Computed values

CsHSe (R3m, rhombohedral), neutral interstitial H (H_i), 36-atom host supercell | DFT (LDA) | net μ_spin per cell 1 μ_B | largest local spin magnetic moment μ_spin 0.436 μ_B
SrHfO3 (R-3c), Nb substituting for Hf, 1 in 6 | MS-PBEl | net μ_spin per cell 1 μ_B | largest local spin magnetic moment μ_spin 0.676 μ_B
M'-YTaO4 (P2/c, monoclinic), In on the Ta site (In_Ta), site fraction 1/4 | WC | net μ_spin per cell 2 μ_B | largest local spin magnetic moment μ_spin 0.573 μ_B
KYSiS4 (P21), Bi substituting for Si, 1 in 4 | SCAN | net μ_spin per cell 1 μ_B | largest local spin magnetic moment μ_spin 0.256 μ_B
BeO (P6_3/m, hexagonal), neutral interstitial H (H_i), 36-atom host supercell | PBEsol+D3(BJ) | net μ_spin per cell 1 μ_B | largest local spin magnetic moment μ_spin 0.243 μ_B
MgPd3O6 (Cmmm, orthorhombic), Li on the Mg site (Li_Mg), site fraction 1/4 | MVS (remark: doubtful) | net μ_spin per cell 0.052 μ_B | largest local spin magnetic moment μ_spin 0.004 μ_B
Al4P3As (Amm2, orthorhombic), neutral P vacancy (V_P) (site 3 of 4), 32-atom host supercell | v2-sregTM (remark: doubtful: the k-mesh, or the interpolation on it, may be too coarse) | net μ_spin per cell 1.04 μ_B | largest local spin magnetic moment μ_spin 0.067 μ_B
CoNi2Cu3Al6 (Cmmm), Pt substituting for Ni, 1 in 4 | DFT (PBEsol) (remark: doubtful) | net μ_spin per cell 0.384 μ_B | largest local spin magnetic moment μ_spin 0.191 μ_B
H2Cu3O2F4 (P2_1/c, monoclinic), S on the O site (S_O), site fraction 1/8 | DFT (PBEsol) (remark: not the ground state; doubtful: the moment doesn't fit the electron count, so bands are partly filled on this k-mesh) | net μ_spin per cell 11.65 μ_B | largest local spin magnetic moment μ_spin 0.697 μ_B
GeSiO4 (P-42_1m, tetragonal), neutral Si vacancy (V_Si), 24-atom host supercell | DFT (PBEsol) (remark: doubtful: the moment doesn't fit the electron count, so bands are partly filled on this k-mesh) | net μ_spin per cell 3.655 μ_B | largest local spin magnetic moment μ_spin 0.361 μ_B
RuI3 (P-31m, trigonal), Sn on the Ru site (Sn_Ru), site fraction 1/6 | hybrid DFT (HSE06) | net μ_spin per cell 4 μ_B | largest local spin magnetic moment μ_spin 1.299 μ_B
Ca4SmB3O10 (Cm), neutral B vacancy (site 1 of 2), 36-atom cell | PBEsol+SOC | net μ_spin per cell 8.918 μ_B | largest local spin magnetic moment μ_spin 4.816 μ_B | highest atom-resolved orbital moment mL in absolute value 1.775 μ_B
Ag4TeO4S (P2_13, cubic), Mo on the Ag site (Mo_Ag) (3-fold site), site fraction 1/16 | DFT (r2SCAN) (remark: doubtful: the moment doesn't fit the electron count, so bands are partly filled on this k-mesh) | net μ_spin per cell 4.75 μ_B | largest local spin magnetic moment μ_spin 2.850 μ_B
delafossite ScCuO2 (R-3m, rhombohedral), Sr on the Sc site (Sr_Sc), site fraction 1/7 | WC | net μ_spin per cell 1.005 μ_B | largest local spin magnetic moment μ_spin 0.122 μ_B
CaCr2O6 (C2/m, monoclinic), Y on the Ca site (Y_Ca), site fraction 1/4 | mTASK | net μ_spin per cell 9 μ_B | largest local spin magnetic moment μ_spin 1.691 μ_B
Rb4SSe (R-3m, rhombohedral), Ba on the Rb site (Ba_Rb) (10-fold site), site fraction 1/16 | r2SCAN+D3(BJ)-ATM (remark: doubtful: the moment doesn't fit the electron count, so bands are partly filled on this k-mesh) | net μ_spin per cell 0.750 μ_B | largest local spin magnetic moment μ_spin 0.046 μ_B